## BaB₃C₂N (space group C2)
r²SCAN results
average volume per atom: 13.3 Å³/atom